DFT results

Crystal  Symmetry  Theory  Result
Ge₂MnNa₂Se₆  I4/mcm, no. 140  DFT (PBE)  unit cell volume (Z = 4) 1217 Å³; volume per atom 27.66 Å³
Ag2In2GeSe6  Cc  r²SCAN+rVV10  unit cell volume 1147 Å³; number of atoms in the cell 44; volume per atom 26.06 Å³
AgTi₂  I4/mmm, no. 139  rSCAN  unit cell volume 102.2 Å³; number of atoms in the cell 6; volume per atom 17.04 Å³
KLi₂Sb  R3m, no. 160  PET-OMat-S (machine-learned potential)  unit cell volume (hexagonal axes, Z = 3) 369.7 Å³
RaLa2Mn2O7  I4/mmm  r²SCAN+U  unit cell volume 328.1 Å³; number of atoms in the cell 24
FeO₃Tl  Pnma, no. 62  r²SCAN+U  unit cell volume 229.0 Å³; number of formula units Z 4
CaFeNbO₆Sr  C2/c, no. 15  DFT (r2SCAN)  unit cell volume (80 atoms) 969.6 Å³
CuO₆Sn₂Zn  R3, no. 146  MACE-MPA-0 (machine-learned potential)  unit cell volume (hexagonal axes) 355.1 Å³; number of formula units Z 3; volume per atom 11.84 Å³
Li2RhIn  F-43m  SCAN  unit cell volume (Z = 4) 242.8 Å³
As₂BeP₂Pb₂Zn  P1, no. 1  PET-OMat-S (machine-learned potential)  unit cell volume 193.6 Å³; number of atoms in the cell 8
O₂₅Ti₄W₆  Cmcm, no. 63  DFT (r2SCAN)  unit cell volume (Z = 4) 2387 Å³
CsSbTe3  P21/c  r²SCAN+rVV10  unit cell volume 796.8 Å³; number of formula units Z 4; volume per atom 39.84 Å³
GeO₄Si  Imm2, no. 44  rigid-ion Morse (force field)  unit cell volume 469.6 Å³; number of formula units Z 4
AlGaSb₂  R3m, no. 160  DFT (PBE)  unit cell volume (hexagonal axes) 360.9 Å³; number of formula units Z 3; volume per atom 30.08 Å³
Br₃Cl₂Cs₃Eu  Pc, no. 7  DFT (PBE)  unit cell volume 952.7 Å³; number of atoms in the cell 18
ordered AlAs₀.₅Sb₀.₅  R3m, no. 160  DFT (r2SCAN)  unit cell volume (hexagonal axes, 12 atoms) 313.5 Å³
Ge₆S₂Se₃Te  Cm, no. 8  PET-OMAD-S (machine-learned potential)  unit cell volume (24 atoms) 558.7 Å³; volume per atom 23.28 Å³
NbReS₃Te  P3m1, no. 156  DFT-LDA  unit cell volume 110.0 Å³; number of formula units Z 1
Sr2TiSnO6  P4/m  DFT (PBEsol)  unit cell volume (10 atoms) 125.6 Å³; volume per atom 12.56 Å³
BaGa₂Ge₂La  P3̄m1, no. 164  DFT (r2SCAN)  unit cell volume (Z = 1) 154.0 Å³
AsB₅P₂Sb₂  Imm2, no. 44  r²SCAN+D3(BJ)  unit cell volume 285.7 Å³; number of atoms in the cell 20
Cu₃Ni₂Y  P6/mmm, no. 191  DFT (r2SCAN)  unit cell volume 83.28 Å³; number of atoms in the cell 6
AlB₃N₄  C2/m, no. 12  r²SCAN+rVV10  unit cell volume (Z = 4) 285.7 Å³
Na₂OS₂Ti  P2₁/c, no. 14  DFT (r2SCAN)  unit cell volume (24 atoms) 491.5 Å³